DFT (r2SCAN) gives Mg$_8$PdSn$_2$ (Immm) an abs. cross section per particle volume (small sphere in water, 400–700 nm) of 9.1 μm²/μm³ and an abs. cross section per particle volume (small sphere in water, 700–1350 nm) of 3.4 μm²/μm³. r²SCAN+SOC predicts that TiWPtAl$_3$ (Amm2) (under uniaxial strain of -3% in the [010] direction) has a calculated bandgap of 0.0 eV. HSE06 + SOC predicts that holes in zinc-blende BeO has a Seebeck coefficient α for a doping density of 1e+18/cm³ at 300 K of 688 μV K⁻¹, a Seebeck coefficient α for a doping density of 1e+19/cm³ at 300 K of 490 μV K⁻¹, a Seebeck coefficient α for a doping density of 1e+20/cm³ at 300 K of 296 μV K⁻¹ and a Seebeck coefficient α for a doping density of 1e+21/cm³ at 300 K of 124 μV K⁻¹. r²SCAN+rVV10 predicts that K$_3$CrNp$_3$S$_8$ (R$\bar{3}$m) has an atomic volume of 27 Å³/atom. DFT (r2SCAN) gives LaZnAl11O19 (P63mc) a square root of the per-axis mean-square displacement (MSD) of La at 0 K of 0.034 Å, a square root of the per-axis mean-square displacement (MSD) of Zn at 0 K of 0.037 Å, a square root of the per-axis mean-square displacement (MSD) of Al at 0 K of 0.041 Å and a square root of the per-axis mean-square displacement (MSD) of O at 0 K of 0.049 Å. DFT (r2SCAN) gives a V$_{\mathrm{C}}$[0] center in Ti$_3$C$_2$As (P6$_3$/mmc) (48-atom supercell) a mean outward relaxation of the nearest neighbours around the defect of 0.078 Å and a displacement d$_{max}$ of the most displaced host atom of 0.086 Å. DFT (PBEsol) gives Hf$_3$VO$_8$ (Pm) (remark: doubtful) a formation energy from the elements of -3.2 eV/atom. DFT (r2SCAN) gives RaZnAm$_2$S$_5$ (I4/mcm) an average Bader charge of Ra of 1.55 e, an average Bader charge of Zn of 0.93 e, an average Bader charge of Am of 1.75 e and an average Bader charge of S of -1.19 e. a hydrogen-like model (on r²SCAN+rVV10's band mass) gives a H$_{\mathrm{i}}$ center in CdSnSb$_2$ (I$\bar{4}$2d) (remark: a hydrogen-like estimate) a distance of the deepest charge transition level from the closer band edge of 0.00 eV and a donor level below the CBM of 0.00 eV. DFT (r2SCAN) predicts that Cu$_2$CrS$_4$ (I$\bar{4}$2m) (remark: signs depend on the cell's orientation) has a d$_{14}$ (SHG) of 105 pm/V. PET-MAD-S 1.6 (machine-learned potential) predicts that LuCu4In (F-43m) (+1.2% biaxial strain in the (001) plane) has an atomic volume of 15 Å³/atom. MACE-MPA-0 (machine-learned potential) predicts that YSc$_2$In$_3$Te$_4$S$_2$ (C2) has a frequency of the highest optical mode at Γ in the computed cell of 265.7 cm⁻¹. hybrid DFT (HSE06) gives a Mg$_{\mathrm{i}}$ center in clinopyroxene MgGeO$_3$ (remark: further charges may be stable) a (2+/0) level relative to the valence band maximum of 3.10 eV and a (2+/0) level's depth below the conduction band minimum of 1.49 eV. r²SCAN+rVV10 gives Pb$_5$GeCl$_{12}$ (C2/m) an electron occupation of the 6s subshell per lead atom of 2.0, an occupied Pb 6s band center relative to the valence band maximum of -6.36 eV, an electron occupation of the 6p subshell per lead atom of 1.2, an electron occupation of the 4s subshell per germanium atom of 2.0, an occupied Ge 4s band center relative to the valence band maximum of -5.54 eV and an electron occupation of the 4p subshell per germanium atom of 1.4. HSE06 with r²SCAN's spin-orbit shift gives YOI on WSeTe a calculated band gap E$_g$ of WSeTe of 1.49 eV and a calculated band gap E$_g$ of YOI of 4.44 eV. optB88-vdW predicts that K$_2$ScO$_6$Cl (Fm$\bar{3}$m) has a formation energy from the elements of -1.2 eV/atom. r²SCAN+rVV10 gives Fd-3m ScNi2(111) on P-3m1 CaMg2Bi2(0001) a shortest nearest-neighbor distance across the interface of 2.80 Å and an interface dipole potential of 1.57 eV. r²SCAN+U and HSE06 gives Cu$_2$AlCrO$_4$ (P$\bar{3}$m1) an ion-clamped dielectric constant of 5.10, an ε$_{ion}$ of 3.38, a RI of 2.26, a Δn of 0.275, a reflectance in the transparent region below the gap of 0.149 and an electronic polarizability volume of 11.4 Å³ per formula unit. r²SCAN+rVV10 predicts that C$_{11}$H$_{11}$NO$_4$S (P$\bar{1}$) has an energy above the convex hull of 251 meV atom⁻¹, a cohesive energy of the solid of 4.90 eV/atom and a D$_{calc}$ of 1.59 g/cm³. DFT (r2SCAN) predicts that Dy$_4$Te$_3$S$_3$ (C2) (spin-restricted) (remark: 4f levels left out) has a calculated bandgap of 1.6 eV. r²SCAN+rVV10 gives a film of rhombohedral Sb$_2$Te$_3$(0001) on cubic InAs(111)A a work of separation (WoS) of 0.40 J m⁻² and a shortest nearest-neighbor distance across the interface of 3.15 Å. DFT (r2SCAN) predicts that Y$_3$MgAlS$_7$ (P6$_3$) has a bulk-to-shear modulus ratio of 1.55, a longitudinal sound velocity v$_L$ of 5.65 km s⁻¹, a S-wave velocity V$_S$ of 3.33 km s⁻¹, an average sound velocity of 3.69 km s⁻¹, a Debye temperature (Θ$_D$) of 398 K and a theoretical minimum κ$_L$ of 0.90 W m-1 K-1. r²SCAN0 predicts that fluorite TbO$_2$ (Fm$\bar{3}$m) (4f electrons treated as valence) has a magnetic moment of 2.3 μ_B/atom. hybrid DFT (HSE06) gives a (1 1 0) slab of Cu2MgSiTe4 (I-42m, tetragonal) (terminated by half a layer of Cu over Te, from the bulk band edges) a conduction band minimum below the vacuum level of 4.1 eV. r²SCAN+rVV10 gives C15H13NO3 (P-1) an electric field gradient V$_{zz}$ at N of -10.0 ×10²¹ V/m², a (V$_{xx}$ − V$_{yy}$)/V$_{zz}$ at the N site of 0.27, a N quadrupolar coupling constant C$_Q$ (absolute value) of 4.96 MHz and a highest-frequency N NQR line of 4.06 MHz. AM05 gives LiIrSi$_2$O$_6$ (R3) (remark: doubtful: it includes the strain energy of another functional's geometry) a formation energy from the elements of -1.8 eV/atom. r²SCAN + SOC gives electrons in CdP$_2$ (I4$_1$22) (remark: The undoped crystal's own electrons and holes change the coefficient by 10 μV/K or more up to 10¹⁸ per cm³ at 900 K, and the second set's often at heavier doping and lower temperature too. Those values hang on the gap, and on giving electrons and holes the same relaxation time. r2SCAN usually makes a gap too narrow. HSE06 gives these bands a gap of 1.36 eV) a maximum PF/τ at 300 K of 4.7 ×10¹⁰ W/(m K² s), a maximum PF/τ at 600 K of 15 ×10¹⁰ W/(m K² s) and a maximum PF/τ at 900 K of 32 ×10¹⁰ W/(m K² s). r²SCAN + SOC gives electrons in In$_2$Te$_2$S (C2/m) a peak τ-scaled power factor σS²/τ at 300 K under the constraint abs(S) ≥ 100 μV K⁻¹ of 7.0 ×10¹⁰ W/(m K² s) and a peak τ-scaled power factor σS²/τ at 600 K under the constraint abs(S) ≥ 100 μV K⁻¹ of 24 ×10¹⁰ W/(m K² s). DFT (r2SCAN) gives Ir$_2$Zn$_5$ (C2/c) a shear modulus of elasticity of 48.8 GPa, a Young's modulus (Y) of 130 GPa, a negative ratio of transverse to axial strain of 0.33, a D$_{calc}$ of 12.1 g/cm³, a B of 123 GPa and a universal anisotropy index (5G_V/G$_R$ + K$_V$/K$_R$ − 6) of 0.74. r²SCAN+rVV10 predicts that the HgCdSi$_2$P$_4$(100) surface (I$\bar{4}$) has a γ$_{surf}$ of 1.1 J m⁻². r²SCAN with HSE06 band edges gives a Cl$_{\mathrm{S}}$ center in arsenopyrite FeAsS a 300 K emission peak width (FWHM) for capture of a VBM hole by the 0 charge state of 0.23 eV. TASK gives TiNbMn$_4$ (F$\bar{4}$3m) (remark: doubtful) an electronic DOS in a window of about ±0.2 eV centered on the Fermi energy of 0.606 states/eV per atom, a spin polarisation near the Fermi level of -50.56 % and a maximum local spin moment of 3.192 Bohr magnetons.